Calculated properties

r2SCAN gives HfRuC [P-62m] an imaginary part of the interband dielectric function at 0.5 eV of 21, an imaginary part of the interband dielectric function at 0.75 eV of 12, an imaginary part of the interband dielectric function at 1 eV of 17, an imaginary part of the interband dielectric function at 1.25 eV of 12, an imaginary part of the interband dielectric function at 1.5 eV of 13 and an imaginary part of the interband dielectric function at 2 eV of 17.

r²SCAN+rVV10 with HSE06 band edges predicts that ZnSe(110) on an AlP(110) substrate has a valence-band offset (ZnSe minus AlP) of 0.03 eV.

r2SCAN predicts that tetragonal NaTaO3 has a crystallographic density Dx of 7.05 g/cm³, an E_compound − E_competing phases of 9 meV per atom and a cohesive energy per atom of 6.38 eV per atom. Measurements on NaTaO3 (perovskite type, Pnma) find a density of 7.119 g/cm³ (X-ray cell volume).

HSE06 predicts that KP [P212121] has a calculated direct gap Eg^dir of 1.76 eV, a crystallographic density Dx of 2.06 g/cm³ and an E_compound − E_competing phases of -21 meV per atom.

r2SCAN gives CaScMg4 [F-43m] a calculated band-gap energy of 0.0 eV.

r2SCAN predicts that RuMo2S4 [P-1] has an atomic volume of 20 A^3/atom.

MACE-MPA-0 (machine-learned potential) predicts that Al3B2P3As2 [R3m] (-1.5% biaxial strain in the (0001) plane) has a lowest q = 0 optical phonon frequency ν_opt (minus sign if imaginary) of 62.60 cm⁻¹.

PBEsol gives Cs2CaS2O8 [R-3m] an elastic constant C33 of 25.54 GPa, an elastic constant C44 of 19.84 GPa, a Poisson's ratio (Voigt–Reuss–Hill average) of 0.327, a longitudinal sound velocity vl (polycrystalline) of 3.211 km s⁻¹, a polycrystalline shear wave velocity of 1.630 km s⁻¹ and a Debye temperature derived from elastic moduli of 216.4 K.